DFT (r2SCAN) predicts that TiFeRhGe (F-43m) has a formation energy relative to the convex hull of 74 meV/atom, a cohesion energy of 5.22 eV/atom, a DOS(EF) of 0.30 per eV per atom, a band value of the electronic specific heat coefficient of 2.84 mJ/(mol K²) and a theoretical density of 8.65 g/cm3.
DFT (r2SCAN) gives ZnIn₄Ga₃ (No. 12) a formation energy relative to the convex hull of 68 meV/atom, a cohesion energy of 2.38 eV/atom, a DOS(EF) of 0.38 per eV per atom, a band value of the electronic specific heat coefficient of 7.28 mJ/(mol K²) and a theoretical density of 6.90 g/cm3.
DFT (r2SCAN) predicts that Ba₂NiPt₃Sb₄ (No. 115) has a formation energy relative to the convex hull of 22 meV/atom, a cohesion energy of 4.40 eV/atom, a DOS(EF) of 0.57 per eV per atom, a band value of the electronic specific heat coefficient of 13.5 mJ/(mol K²), a theoretical density of 9.77 g/cm3 and a formation enthalpy with spin-orbit coupling of -0.787 eV/atom.
r²SCAN+rVV10 gives IrIn₆Sb₂ (No. 189) a formation energy relative to the convex hull of 116 meV/atom, a cohesion energy of 3.33 eV/atom, a DOS(EF) of 0.34 per eV per atom, a band value of the electronic specific heat coefficient of 7.20 mJ/(mol K²), a theoretical density of 8.49 g/cm3 and a formation enthalpy with spin-orbit coupling of -0.098 eV/atom.